cubic GaBi intermetallic in Pm3̄m was studied in DFT-LDA, where its cell volume V (2 atoms) equals 47.56 Å³.

cubic Laves phase LaAl₂ in Fd3̄m was studied in DFT (PBE), where its cell volume V (Z = 8) equals 542.3 Å³.

Within DFT (PBE), orthorhombic NaScSn intermetallic in Pnma is found to have a cell volume V (12 atoms) of 334.7 Å³.

Within r2SCAN+U, cubic Cs₄BaNp₃O₁₂ (cesium barium neptunium oxide) in Im3̄m is found to have a cell volume V of 717.6 Å³, a number of formula units Z of 2 and a volume per atom of 17.94 Å³.

Within r2SCAN+rVV10, cubic CsMgAlCl₆ (cesium magnesium aluminum chloride) in F4̄3m is found to have a cell volume V of 925.6 Å³, a number of formula units Z of 4 and a volume per atom of 25.71 Å³.

Within HSE06 hybrid DFT, orthorhombic Zr₄TeSe₃ in Pmm2 is found to have a cell volume V of 164.9 Å³ and a number of formula units Z of 1.

Within r2SCAN+U, monoclinic SrBi₂O₄ (strontium bismuth oxide) in C2/c is found to have a cell volume V of 2162 Å³, a number of atoms in the cell of 112 and a volume per atom of 19.30 Å³.

trigonal SrZn₂As₂ (strontium zinc arsenide) in P3̄m1 was studied in r2SCAN meta-GGA, where its cell volume V (5 atoms) equals 112.2 Å³.

Within r2SCAN+U, monoclinic WO₂ (tungsten oxide) in P2₁/c is found to have a cell volume V of 143.8 Å³ and a number of atoms in the cell of 12.

Within DFT (PBE), Ta2WMoP4 in Pm is found to have a cell volume V of 123.7 Å³, a number of formula units Z of 1 and a volume per atom of 15.46 Å³.

Within r2SCAN meta-GGA, hexagonal TiW₄C₅ (titanium tungsten carbide) in P6₃/mmc is found to have a cell volume V (Z = 2) of 205.6 Å³.

Within vdW-DF-cx, B33 PtHf is found to have a cell volume V of 146.6 Å³ and a number of formula units Z of 4.